First-principles data

Q: What does hybrid DFT (HSE06) give for Ga2CoIr2FeZr2 (space group P-4m2, no. 115)?
A: The ΔHf is -0.67 eV/atom.